Computed values

Formula; Symmetry; Theory; Electron DOS mass mde [m₀]; Conduction-band effective DOS at 300 K [per cm³]; Spacing of the two lowest CBs [eV]; Hole effective mass mp* [m₀]; Valence-band density-of-states effective mass [m₀]; Effective density of states at the valence band edge at 300 K [per cm³]
Bi₂MgTe₄; No. 166; r2SCAN+rVV10; 0.64; 1.3e+19; 0.59; 0.65; 0.72; 1.5e+19